First-principles data

r2SCAN+rVV10 gives K2 P1 S5 in No. 2 an effective electron mass at 4° to the a direction of 0.98 m0, an electron effective mass along a direction 13° from [01−1] of 15 m0 and an electron effective mass along a direction 11° from [011] of 18 m0.